Calculated properties

Q: What does r²SCAN+rVV10 give for the barium tin sulfide Ba3Sn2S7 (space group #14)?
A: The average electron effective mass is 1.30 m0.

Q: What does PET-OMat-S (machine-learned potential) give for the Fe-Co-Pd compound FeCo3Pd3 (space group #8)?
A: The arithmetic mean of the Voigt and Reuss shear moduli is 61.48 GPa, the E_VRH is 161.7 GPa, the Poisson's ratio (Hill) is 0.315, the longitudinal sound velocity v_l (polycrystalline) is 4.769 km/s, the v_t (polycrystal) is 2.480 km/s and the Debye temperature Θ_D from the average sound velocity is 350.6 K.

Q: What does HSE06 with spin–orbit coupling give for n-type carriers in galena (PbS) (space group #225)?
A: The thermoelectric power (TEP) at 900 K with doping of 1e+18 per cubic centimetre is -37 μV/K, the thermoelectric power (TEP) at 900 K with doping of 1e+19 per cubic centimetre is -222 μV/K and the thermoelectric power (TEP) at 900 K with doping of 1e+20 per cubic centimetre is -148 μV/K.

Task: estimate the r2SCAN result for lisitsynite (KSi2BO6).
Answer: average QTAIM atomic volume of K 19.3 Å^3, average QTAIM atomic volume of Si 2.7 Å^3, average QTAIM atomic volume of B 1.1 Å^3 and average QTAIM atomic volume of O 16.0 Å^3